Compound  Symmetry  Case  Functional  Result
tetragonal Ba2Pd4InBi3  No. 115  -  r2SCAN+rVV10  CIELAB lightness 74; CIELAB red-green coordinate a* 11; yellowness (b*) 19; C* 22
monoclinic Ba2CaNpO6  No. 14  -  r2SCAN+U  maximum integrated spin magnetization within an atomic sphere 1.05 μ_B; E(best non-AM order) − E(best AM order) -0.4 meV per magnetic atom
cubic PtGeTe  No. 198  T = 300 K  r²SCAN  frequency at which the normalised accumulated lattice thermal conductivity reaches 50% 57 cm^-1; frequency at which the normalised accumulated lattice thermal conductivity reaches 90% 99 cm^-1
monoclinic Sc5CS5  No. 12  -  r²SCAN  energy width ΔE of the hyperbolic window 0.00 eV; ⟨ε_2^inter⟩ (800–2500 nm) 1.7